r2SCAN+rVV10 gives ScSbSe3 (space group I4/m) a cell volume V (Z = 8) of 1232 Å³.

r²SCAN gives Na3NpS4 (space group P2/c) a unit-cell volume of 362.2 Å³, a number of formula units Z of 2 and a volume per atom of 22.64 Å³.